Q: What does r2SCAN+rVV10 with HSE06 band edges give for Fe (110) (Im-3m)/GeTe (11-20) (R3m) (remark: this method failed a lab check: a barrier's change between two metals on one substrate)?
A: The E_c − E_F at the interface is 0.750 eV.

Task: estimate the r2SCAN+rVV10 with HSE06 band edges result for TmMg (100) (Pm-3m)/ZrO2 (001) (P42/nmc) (remark: this method failed a lab check: a barrier's change between two metals on one substrate; 4f levels left out).
Answer: E_c − E_F at the interface 0.74 eV and E_F − E_v at the interface 4.95 eV

Q: What does r2SCAN+rVV10 with HSE06 band edges give for the Hf (0001)/HfO2 (001) (baddeleyite type) interface?
A: The E_c − E_F at the interface is 1.15 eV.
Experimentally, Hf on HfO2 has a Schottky barrier for electrons of 2.15 eV (passive film grown on the metal, in electrolyte, internal photoemission).

Task: estimate the r2SCAN+rVV10 with HSE06 band edges result for single-layer antimonene supported on CoSi2 (111) (remark: this method failed a lab check: a barrier's change between two contacts, against spectra).
Answer: E_c − E_F at the interface 1.052 eV and E_F − E_v at the interface 0.418 eV

Task: estimate the r2SCAN+rVV10 with HSE06 band edges result for MgAg (110) (Pm-3m)/CaTiSiO5 (100) (P21/c) (remark: this method failed a lab check: a barrier's change between two metals on one substrate).
Answer: E_c − E_F at the interface 0.39 eV and E_F − E_v at the interface 4.35 eV

Q: What does r2SCAN+rVV10 with HSE06 band edges give for Cu (100) (Fm-3m)/CaZnF4 (001) (I41/a) (remark: this method failed a lab check: a barrier's change between two metals on one substrate)?
A: The E_c − E_F at the interface is 1.44 eV and the E_F − E_v at the interface is 6.38 eV.

Task: estimate the r2SCAN with HSE06 band edges result for Be5Au on α-Ga2O3(0001) (remark: this method failed its lab check).
Answer: E_c − E_F at the interface -0.69 eV and E_F − E_v at the interface 5.32 eV

Q: What does r2SCAN+rVV10 with HSE06 band edges give for Ru2B3 (10-11) (P63/mmc)/Cu2HgSiTe4 (001) (I-42m) (remark: this method failed a lab check: a barrier's change between two metals on one substrate)?
A: The E_c − E_F at the interface is 0.34 eV and the E_F − E_v at the interface is 0.36 eV.